{"formula": "CsMnBr3", "sg": "P6_3/mmc", "observed": "ordered moment = 3.5 μB (CsNiCl3 type, for Mn, 4.5 K)", "xc": "r²SCANh", "spin magnetic moment μS on the manganese atom [μB]": 4.53}
{"formula": "C14 ScMn2", "sg": "P6_3/mmc", "xc": "revPBE", "spin magnetic moment μS on the manganese atom [μB]": 1.93}